Calculated properties

Q: What does r²SCAN give for Ba4CuAg3 (Pmm2, No. 25)?
A: The interband ε_2 at 3 eV is 6.0 and the interband ε_2 at 5 eV is 2.6.

Task: estimate the r²SCAN result for YIrGa2 (Cmcm, No. 63).
Answer: interband ε_2 at 3 eV 14 and interband ε_2 at 5 eV 9.8

Q: What does r²SCAN give for Cu5AlSi (Cmcm, No. 63)?
A: The interband ε_2 at 3 eV is 14 and the interband ε_2 at 5 eV is 5.9.

Q: What does r²SCAN give for BaLaPd2In4 (Amm2, No. 38)?
A: The interband ε_2 at 3 eV is 11 and the interband ε_2 at 5 eV is 5.6.

Task: estimate the r²SCAN result for Ir3InB (Pm-3m).
Answer: interband ε_2 at 0.5 eV 18, interband ε_2 at 0.75 eV 13, interband ε_2 at 1 eV 13, interband ε_2 at 1.25 eV 14, interband ε_2 at 1.5 eV 25 and interband ε_2 at 2 eV 21

Task: estimate the r²SCAN result for Ca2PdZn3 (R-3m).
Answer: interband ε_2 at 0.5 eV 81, interband ε_2 at 0.75 eV 51, interband ε_2 at 1 eV 25, interband ε_2 at 1.25 eV 16, interband ε_2 at 1.5 eV 13 and interband ε_2 at 2 eV 9.9

Task: estimate the r²SCAN result for LaCu5Au7 (Imm2, No. 44).
Answer: interband ε_2 at 3 eV 11 and interband ε_2 at 5 eV 5.2

Task: estimate the r²SCAN result for PdPt3Cu2 (P-3m1, No. 164).
Answer: interband ε_2 at 3 eV 11 and interband ε_2 at 5 eV 4.8

Task: estimate the r²SCAN result for Zr8NS2 (C2/m, No. 12).
Answer: interband ε_2 at 0.5 eV 77, interband ε_2 at 0.75 eV 49, interband ε_2 at 1 eV 34, interband ε_2 at 1.25 eV 32, interband ε_2 at 1.5 eV 27 and interband ε_2 at 2 eV 22

Task: estimate the r2SCAN+rVV10 result for YZrTe4 (P2/m, No. 10).
Answer: interband ε_2 at 0.5 eV 22, interband ε_2 at 0.75 eV 8.5, interband ε_2 at 1 eV 4.3, interband ε_2 at 1.25 eV 5.5, interband ε_2 at 1.5 eV 8.5 and interband ε_2 at 2 eV 12

Q: What does r²SCAN give for SrCa4Al5Sn (P-6m2, No. 187)?
A: The interband ε_2 at 0.5 eV is 33, the interband ε_2 at 0.75 eV is 31, the interband ε_2 at 1 eV is 29, the interband ε_2 at 1.25 eV is 30, the interband ε_2 at 1.5 eV is 23 and the interband ε_2 at 2 eV is 24.

Task: estimate the r²SCAN result for Pd8PtZn2 (C2/m, No. 12).
Answer: interband ε_2 at 3 eV 11 and interband ε_2 at 5 eV 5.3

Q: What does r²SCAN give for SrAl3 (Pmmn, No. 59)?
A: The interband ε_2 at 0.5 eV is 40, the interband ε_2 at 0.75 eV is 29, the interband ε_2 at 1 eV is 38, the interband ε_2 at 1.25 eV is 39, the interband ε_2 at 1.5 eV is 28 and the interband ε_2 at 2 eV is 25.

Task: estimate the r²SCAN result for Sc4Rh5Ga (P4/mmm, No. 123).
Answer: interband ε_2 at 3 eV 8.1 and interband ε_2 at 5 eV 13

Q: What does r²SCAN give for Cu11Ga (Cmmm, No. 65)?
A: The interband ε_2 at 0.5 eV is 73, the interband ε_2 at 0.75 eV is 24, the interband ε_2 at 1 eV is 9.3, the interband ε_2 at 1.25 eV is 4.7, the interband ε_2 at 1.5 eV is 3.1 and the interband ε_2 at 2 eV is 5.6.

Q: What does r²SCAN give for Zr2Co (C2/m)?
A: The interband ε_2 at 0.5 eV is 82, the interband ε_2 at 0.75 eV is 50, the interband ε_2 at 1 eV is 42, the interband ε_2 at 1.25 eV is 38, the interband ε_2 at 1.5 eV is 32 and the interband ε_2 at 2 eV is 26.